Calculated properties

According to r2SCAN meta-GGA, Al3Ag (P-1) has an energy above the convex hull of 51 meV atom⁻¹, a crystal binding energy relative to isolated atoms of 3.38 eV atom⁻¹, a N(EF) of 0.32 per eV per atom, a band-structure Sommerfeld coefficient γ_band of 3.04 mJ/(mol K²) and a ρ_calc of 4.79 g cm⁻³.